Computed values

formula  symmetry  method  remark  result
TaNb6Ga  Pm-3  DFT (r2SCAN)  -  cell volume V (8 atoms) 142.4 Å³
ordered PtGe0.5Si0.5  Pmn21, No. 31  PET-OMat-S (machine-learned potential)  -  conventional cell volume 128.5 Å³; number of atoms in the cell 8
Pt1 Si1 Zr1  P-62m, No. 189  PET-MAD-S 1.6+D3(BJ) (machine-learned potential)  -  volume of the conventional unit cell (Z = 3) 145.9 Å³
Ba3 Cl2 Se3 Sn1  P63/mcm, No. 193  r2SCAN+rVV10  -  cell volume V 528.1 Å³; number of atoms in the cell 18
F2 O1 Sb2 Sr2 Ti2  I4/mmm, No. 139  DFT (r2SCAN)  -  cell volume (Z = 2) 353.9 Å³
Al1 O6 Sc1 Y2  R3, No. 146  MACE-MPA-0 (machine-learned potential)  -  unit cell volume (hexagonal axes) 358.2 Å³; number of atoms in the cell 30
In1 S2 Sc1  R3m, No. 160  TPSSh  -  cell volume V (hexagonal axes, 12 atoms) 269.3 Å³
ordered Na0.5Li1.5O  Pn-3m, No. 224  DFT-PBE  -  unit cell volume 122.3 Å³; number of atoms in the cell 12
ordered Ga0.2Al0.8As  Imm2, No. 44  r2SCAN+D4  -  cell volume 452.6 Å³; number of atoms in the cell 20
Br2 Cl4 Mn1 Tl2  I4/mmm, No. 139  PET-OMat-S (machine-learned potential)  -  volume of the unit cell 521.0 Å³; number of atoms in the cell 18; volume per atom 28.94 Å³
Bi1 La3 O3  Pnnm, No. 58  DFT (r2SCAN)  -  volume of the conventional unit cell 629.4 Å³; number of atoms in the cell 28
Ca1 Cl1 P1 Sr1  P4/mmm, No. 123  MACE-MPA-0+D3(BJ) (machine-learned potential)  -  unit cell volume 106.1 Å³; number of atoms in the cell 4
In1 Nb1 Ti2  Cmcm, No. 63  PET-OMat-S (machine-learned potential)  -  volume of the unit cell 292.7 Å³; number of formula units Z 4
FeCoPd4Mn10  C2/m  DFT-PBEsol  doubtful  unit cell volume 383.0 Å³; number of atoms in the cell 32
In1 Sb1 Sn1  P3m1, No. 156  DFT (r2SCAN)  -  conventional cell volume (3 atoms) 88.62 Å³; volume per atom 29.54 Å³
VW2B2  P4/mbm  SCAN  -  unit cell volume (10 atoms) 106.9 Å³
InNbO4  C2/c  DFT (r2SCAN)  -  unit cell volume 279.0 Å³; number of atoms in the cell 24
alpha-FeF3  -  r2SCAN+U  -  unit cell volume (hexagonal axes, 24 atoms) 307.4 Å³; volume per atom 12.81 Å³
Sr5PtC2S2  Cm  DFT (r2SCAN)  -  volume of the unit cell (Z = 16) 4523 Å³
Ca1 Ir1 Sn1  P-62m, No. 189  MACE-MPA-0 (machine-learned potential)  -  cell volume (Z = 3) 196.4 Å³; volume per atom 21.82 Å³
As2 Br3 Sb1 Sr6  C2/m, No. 12  PET-OMat-S+D3(BJ) (machine-learned potential)  -  cell volume V 802.9 Å³; number of atoms in the cell 24
O4 S3 Sc4  Amm2, No. 38  r2SCAN+rVV10  -  unit-cell volume (22 atoms) 307.8 Å³; volume per atom 13.99 Å³
Mn1 Os1 Zr1  Imma, No. 74  DFT (r2SCAN)  -  unit cell volume (Z = 4) 196.1 Å³
bcc Co  -  DFT-PBEsol  -  unit cell volume (2 atoms) 21.24 Å³
L21 Co2NbSn  -  DFT (r2SCAN)  -  cell volume 233.8 Å³; number of atoms in the cell 16; volume per atom 14.61 Å³
CsSe3S3  P-1  r2SCAN+rVV10  -  unit cell volume 857.6 Å³; number of atoms in the cell 28
L10 VIr  P4/mmm  revPBE  -  conventional cell volume (Z = 1) 28.15 Å³
PtNi2IrGe2Si2  Pm  DFT-PBEsol  -  unit cell volume 110.8 Å³; number of formula units Z 1; volume per atom 13.85 Å³
C1 N1 Nb1 Zr1  P3m1, No. 156  SevenNet-l3i5 (machine-learned potential)  -  volume of the unit cell 47.80 Å³; number of formula units Z 1; volume per atom 11.95 Å³
I3 Si1  C2/m, No. 12  r2SCAN+D3(BJ)  -  volume of the unit cell (16 atoms) 673.0 Å³; volume per atom 42.06 Å³
KH  P63/mmc  DFT-PBEsol  -  unit cell volume 85.55 Å³; number of atoms in the cell 4
Ge1 Ni1 Si1 Ti1  Pmn21, No. 31  SevenNet-0 (machine-learned potential)  -  unit cell volume (8 atoms) 111.8 Å³; volume per atom 13.98 Å³